Calculated properties

Task: estimate the vdW-DF-cx result for a (100)-oriented surface of BaRu2O6 in Pbam (9.0-Å-thick slab).
Answer: work function Φ 4.8 eV

Q: What does r²SCAN give for a (110)-oriented surface of ZrCu in Cm (Cu-terminated, with Zr and Cu beneath)?
A: The work function Φ is 4.1 eV.

Task: estimate the GGA-PBEsol result for a (101)-oriented surface of LuPt2Si in Pnma.
Answer: work function Φ 3.4 eV

Task: estimate the r²SCAN result for a (012)-oriented surface of NbIrSi in Pnma.
Answer: work function Φ 4.5 eV

Task: estimate the r²SCAN result for the (0001) surface of SrMgAu2Ga2 in P-3m1 (ending in Ga over Au).
Answer: work function Φ 4.5 eV

Q: What does r²SCAN give for the (10-11) surface of Zr4SbAsP2 in P-6m2 (ending in Zr over P)?
A: The work function Φ is 3.2 eV.

Q: What does r²SCAN give for a (111)-oriented surface of NbVMn6 in P4/mmm?
A: The work function Φ is 3.9 eV.

Q: What does HSE06 give for a (100)-oriented surface of SrPtAl2Si in I4mm (12.6-Å-thick slab)?
A: The work function Φ is 3.9 eV.

Q: What does r²SCAN give for a (021)-oriented surface of Ba3Ag in Cmcm (Ba-terminated, with Ag beneath)?
A: The work function Φ is 2.3 eV.

Q: What does r²SCAN give for the (331) surface of Heusler LiNi2Ge in Fm-3m (no spin)?
A: The work function Φ is 3.8 eV.

Q: What does r²SCAN give for a (100)-oriented surface of Ag4Cu3 in I4mm (4.2-Å-thick slab) (remark: doubtful)?
A: The work function Φ is 4.2 eV.

Q: What does r²SCAN give for a (331)-oriented surface of gupeiite (triiron silicide)?
A: The work function Φ is 4.3 eV.

Q: What does r²SCAN give for the (100) surface of Ta5Nb4Fe in P4/mmm (ending in 5 Ta over Nb4Fe)?
A: The work function Φ is 3.8 eV.

Task: estimate the optB88-vdW result for a (001)-oriented surface of NbSn in Cmcm (4.4-Å-thick slab).
Answer: work function Φ 4.4 eV

Task: estimate the r²SCAN result for a (311)-oriented surface of Sr5Ge2 in C2/c.
Answer: work function Φ 2.3 eV

Q: What does r²SCAN give for a (10-11)-oriented surface of WRu7 in P-6m2 (WRu-terminated, with 2 Ru beneath)?
A: The work function Φ is 4.5 eV.